formula	symmetry	method	remark	result
CaPtTeO6	P312	DFT-r2SCAN	signs depend on the cell's orientation	piezoelectric tensor component e14 -0.04 C m⁻²; piezoelectric tensor component e22 -0.22 C m⁻²
MnHf(AsO4)2	I-4m2	r2SCAN+U and HSE06	signs depend on the cell's orientation	piezoelectric tensor component e15 0.38 C m⁻²; piezoelectric tensor component e31 0.18 C m⁻²